Simulation summary

crystal; space group; system; theory; modulus of rigidity (G) [GPa]; Young modulus [GPa]
KEuTa2O6; Fm-3m; -; r²SCAN; 112; 284
Al4YGd; F-43m; -; r²SCAN; 69; 162
KAu2; Fd-3m; -; r²SCAN; 19; 53
Rb2TiB2O6; R-3m; spin polarization neglected; r2SCAN+rVV10; 43.8; 113
Li3B2; P-6m2; -; r²SCAN; 25; 61
VTl2RbO4; Imm2; -; r2SCAN+rVV10; 8; 22
Tl2GeTe5; P4/mbm; -; r2SCAN+rVV10; 12; 32
Sc2GeF8; P4/nmm; -; r2SCAN+rVV10; 17; 42